Simulation summary

At the HSEsol level, the (100) surface plane of ZnAlNO [Pca21] (d_slab = 11.0 Å) shows a calculated smallest direct gap of 3.046 eV. At the r2SCAN shifted to the HSE06 gap level, BaNdInO4 [P21/c] (remark: 4f levels left out) shows an onset of direct absorption at 1 per μm of 4.65 eV, a calculated onset above band gap of 0.48 eV, an onset of direct absorption at 10 per μm of 5.27 eV, a direct absorption at 589 nm of 0.00 per μm and an efficiency of an ideal solar cell 0.5 μm thick by direct absorption of 0.0 %. At the r2SCAN+rVV10 level, Y3Se2 [R-3m] shows a shear modulus of 37.8 GPa, a Young's modulus of 95.8 GPa, a Poisson ratio of 0.27, a density of 5.37 g/cm³, a hydrostatic bulk modulus of 68.9 GPa and a universal anisotropy index of 1.2. According to r²SCAN, the (110) surface plane of In6P2As3Sb [P2/m] (d_slab = 10.3 Å) has a surface ionization energy of 4.43 eV. According to r2SCAN+rVV10, the TiSi2 (021) (Cmcm)/rhombohedral InF3 (10-14) interface has a shortest distance across of 1.66 Å and an interface dipole of -0.980 eV. According to r2SCAN+U, Cs2TlUBr6 [Pmmn] has an energy of formation of -1.75 eV per atom. According to r²SCAN, La2RhPd3As4 [P-4m2] has a mean Bader charge (La) of 1.64 e, a mean Bader charge (Rh) of -0.45 e, a mean Bader charge (Pd) of -0.45 e and a mean Bader charge (As) of -0.37 e. According to r²SCAN, SrPtGa [Pnma] has a quadrupole coupling size (Ga) of 8.93 MHz and a highest NQR line (Ga) of 4.69 MHz. According to r²SCAN, TiAg3Au12 [P4/mmm] has a states at the Fermi level per eV per atom of its element (Ti 3d) of 1.67, a states at the Fermi level per eV per atom of its element (Ag 4d) of 0.022 and a states at the Fermi level per eV per atom of its element (Au 5d) of 0.12. At the r2SCAN shifted to the HSE06 gap level, Ba2HfOS3 [Immm] shows a refractive index at 589 nm (along a) of 2.30, a refractive index at 589 nm (along b) of 2.49 and a refractive index at 589 nm (along c) of 2.47. At the r2SCAN with spin–orbit coupling level, delafossite AgInO2 (remark: The undoped crystal's own electrons and holes change the coefficient by 10 μV/K or more up to 10¹⁸ per cm³ at 600 K and up to 10¹⁹ at 900 K, and the second set's often at heavier doping and lower temperature too. Those values, of which some even have their sign reversed, hang on the gap, and on giving electrons and holes the same relaxation time. r2SCAN usually makes a gap too narrow. HSE06 gives these bands a gap of 1.61 eV) shows a undoped conductivity over relaxation time (600 K) of 0.014 ×10¹⁸ per Ω m s and a undoped conductivity over relaxation time (900 K) of 0.22 ×10¹⁸ per Ω m s. According to r2SCAN+rVV10, the orthorhombic FeAl3Si2 (001)/orthorhombic SiB3 (100) interface (remark: this method failed a lab check: work of separation) has a work of separation of 3.17 J/m². According to GGA-PBEsol, MgPt2In [P4/mmm] has a lowest optical phonon at the zone centre (negative if imaginary) of 88.23 cm⁻¹, a resistivity from phonons at 300 K (in the basal plane) of 5.001 μΩ cm, a resistivity from phonons at 300 K (along c) of 2.449 μΩ cm, an electron-phonon coupling constant λ of 0.162 and an electrons' mean free path at 300 K of 35.83 nm. According to rev-vdW-DF2, CsZr3Te2 [P4/nmm] has an energy of formation of -0.73 eV per atom. According to r2SCAN+rVV10, amorphous Ge40Ga11Se49 (remark: a learned potential made the glass) has a density of 4.84 g/cm³. At the r2SCAN+U level, MnHPO3 [P21/c] shows an energy above hull of 0.0 meV/atom and a density of 3.15 g/cm³. At the r2SCAN with HSE06 band edges level, aluminum substituting for carbon in Mg2C [Fm-3m] shows an emission width at 300 K (hole capture at charge -1) of 0.34 eV. At the r2SCAN with spin–orbit coupling level, conduction electrons in Li2PbO3 [C2/c] shows a highest power factor over relaxation time (300 K) of 2.6 ×10¹⁰ W/(m K² s), a highest power factor over relaxation time (600 K) of 7.0 ×10¹⁰ W/(m K² s) and a highest power factor over relaxation time (900 K) of 12 ×10¹⁰ W/(m K² s). According to r²SCAN, Mg5NbIr6 [Immm] has a states at the Fermi level per eV per atom of its element (Nb 4d) of 0.40 and a states at the Fermi level per eV per atom of its element (Ir 5d) of 0.34. According to r²SCAN, Y3RhAu2In3 [P-62m] has a states at Fermi level with spin-orbit coupling of 0.58 per eV per atom. At the r²SCAN level, KSrLaWO6 [P42/nnm] shows an energy of formation of -2.88 eV per atom. At the PET-MAD-S 1.6 (machine-learned potential) level, Sc2RuPt [Fm-3m] shows a volume of 16.7 Å³ per atom. According to rev-vdW-DF2, Ag2SnCl6 [R-3] (-3% equibiaxial strain in (0001), other strain components zero) has a mean electron mass of 0.45 electron masses. According to HSE, MnRuNiAl [F-43m] has a lowest optical phonon at the zone centre (negative if imaginary) of 207.8 cm⁻¹.